formula; symmetry; method; result
hexagonal Ag₃Cd; P6₃/mmc; SevenNet-0 (machine-learned potential); unit cell volume (Z = 2) 150.0 Å³
K2LiSbS3; Cc; PBE; "unit cell volume 800.5 Å³; number of atoms in the cell 28; volume per atom 28.59 Å³"
hexagonal HfMo₆P₄; P6̄m2; MACE-MPA-0 (machine-learned potential); "cell volume V (11 atoms) 159.9 Å³; volume per atom 14.54 Å³"
tetragonal PdCoIn₄; P4/mmm; HSE06; conventional cell volume (Z = 1) 123.2 Å³
tetragonal La₆CuAl; I4/mmm; r²SCAN; "unit cell volume 518.2 Å³; number of formula units Z 2"
rhombohedral As₂Se₃ (diarsenic triselenide); R3̄m; HSE06+D3; "unit cell volume (hexagonal axes) 324.4 Å³; number of formula units Z 3"
PtAu2; P-3m1; PET-OMAD-S (machine-learned potential); "conventional cell volume 48.66 Å³; number of atoms in the cell 3"
orthorhombic FeO(OH) (iron(III) oxyhydroxide); Pnma; r2SCAN+U; unit cell volume (16 atoms) 164.2 Å³
tetragonal Sn₂GeSiO₈; I4̄; rigid-ion Morse (force field); "cell volume 251.8 Å³; number of atoms in the cell 24"
tetragonal BaNiPdSn₂; I4̄m2; r²SCAN; "volume of the unit cell 244.6 Å³; number of atoms in the cell 10"
tetragonal MgCdZn₂S₄; P4̄2m; r²SCAN; "cell volume V 173.6 Å³; number of atoms in the cell 8; volume per atom 21.69 Å³"
SnF2; P41212; PET-MAD-S 1.6 (machine-learned potential); "volume of the conventional unit cell 216.3 Å³; number of formula units Z 4; volume per atom 18.02 Å³"
monoclinic CuSiO; C2; r²SCAN; unit cell volume (156 atoms) 1994 Å³
hexagonal Ac₂PtBiSb; P6̄m2; r2SCAN+D4; "unit cell volume 161.7 Å³; number of atoms in the cell 5"
orthorhombic ordered InAs₀.₂₅Sb₀.₇₅; Amm2; MACE-MPA-0 (machine-learned potential); conventional cell volume (16 atoms) 552.5 Å³
AuScS2; C2/m; r²SCAN; "unit-cell volume 357.6 Å³; number of atoms in the cell 16"